When orthorhombic KBa4O5 (space group Immm) is calculated with r2SCAN+rVV10, the incompressibility is 63 GPa.
When Mg3Zr2 (space group R-3m) is calculated with DFT-r2SCAN, the incompressibility is 58 GPa.
We ran DFT-r2SCAN on hexagonal Sc6TcBi2 (space group P-62m) and found that its incompressibility is 73 GPa.
We ran DFT-r2SCAN on orthorhombic Sr2NbO3N (space group Cmcm) and found that its incompressibility is 133 GPa.
When CuIn3P2S2 (space group P-4m2) is calculated with r2SCAN+rVV10, the incompressibility is 73 GPa.
We ran vdW-DF3-opt1 on cubic Hf3ZrN (space group Pm-3m) and found that its incompressibility is 155 GPa.
We ran r2SCAN+rVV10 on Cu2InTe3 (space group Cc) and found that its incompressibility is 56 GPa.
When trigonal SnB2O3F2 (space group P31m) is calculated with DFT-r2SCAN, the incompressibility is 69 GPa.
When rhombohedral CsZr3N4 (space group R-3m) is calculated with r2SCAN+rVV10, the incompressibility is 155 GPa.
We ran MACE-MPA-0 (machine-learned potential) on Fe7Ga (space group I4/mmm) and found that its incompressibility is 182 GPa.
When hexagonal MgIn2As2 (space group P6_3/mmc) is calculated with PET-OMat-S (machine-learned potential), the incompressibility is 46 GPa.
When tetragonal AcVO4 (space group I4_1/amd) is calculated with r2SCAN+U, the incompressibility is 106 GPa.
We ran DFT-r2SCAN on rhombohedral Ta3V3Sb2 (space group R32) and found that its incompressibility is 190 GPa.
When orthorhombic LaCo5P3 (space group Cmcm) is calculated with DFT-r2SCAN, the incompressibility is 176 GPa.
We ran r2SCAN+rVV10 on rhombohedral Th3N4 (space group R-3m) and found that its incompressibility is 159 GPa.
We ran DFT-r2SCAN on Rb4HgS3 (space group Cc) and found that its incompressibility is 15 GPa.
When alpha-Cs2MoO4 (space group Pnma) is calculated with DFT-r2SCAN, the incompressibility is 22 GPa.
When InAs (space group P63/mmc) is calculated with MACE-MPA-0 (machine-learned potential), the incompressibility is 58 GPa. As measured, InAs (phase not stated) has a bulk modulus of 57.9 GPa (293 K, from single-crystal elastic constants).
We ran DFT-r2SCAN on hexagonal YFeCo3B (space group P6/mmm) and found that its incompressibility is 162 GPa.
When Rh5CuAl4 (space group P4/mmm) is calculated with DFT-r2SCAN, the incompressibility is 213 GPa.
When hexagonal NaPt2Se3 (space group P6_3mc) is calculated with DFT-r2SCAN, the incompressibility is 37 GPa.
When monoclinic Na6Sn2S7 (space group C2/c) is calculated with DFT-r2SCAN, the incompressibility is 25 GPa.
When orthorhombic ordered In0.5Al0.5P0.5As0.5 (space group Pmm2) is calculated with DFT-r2SCAN, the incompressibility is 73 GPa.
We ran r2SCAN+rVV10 on hexagonal ordered Ta0.5Nb0.5Si2 (space group P6_222) and found that its incompressibility is 193 GPa.
When Heusler YPd2Pb is calculated with DFT-r2SCAN, the incompressibility is 106 GPa.
We ran DFT-r2SCAN on Ti2Ni2Sn (space group P42/mnm) and found that its incompressibility is 158 GPa.
We ran DFT-r2SCAN on KGaTe2 (space group I4/mcm) and found that its incompressibility is 21 GPa.
When V4CrIr5 (space group P4/mmm) is calculated with DFT-PBEsol, the incompressibility is 308 GPa.
We ran DFT-r2SCAN on rhombohedral ordered AlP0.75As0.25 (space group R-3m) and found that its incompressibility is 103 GPa.
We ran PET-OMat-S (machine-learned potential) on LaAg5 (space group F-43m) and found that its incompressibility is 74 GPa.
When orthorhombic Ti2Mo3Mn6In (space group Immm) is calculated with DFT-r2SCAN, the incompressibility is 109 GPa.
We ran DFT-r2SCAN on orthorhombic BiZn2IrO8 (space group Cmmm) and found that its incompressibility is 152 GPa.